Computed values

- Zn4Pd6SnPb in C2/m, on the lattice of Mg4Pd6SnPb: r²SCAN mean distance to the nearest neighbour 2.640 Å, mean distance from the Zn site to its 14 nearest neighbours 2.959 Å